Computed values

According to DFT (LDA), ordered BeZnTe1.5S0.5 [Pm, #6] (remark: doubtful: it includes the strain energy of another functional's geometry) has a ΔH_mix relative to BeZnTe2 (Pmn21) and BeZnS2 (Pmn21) of 56.47 meV/atom.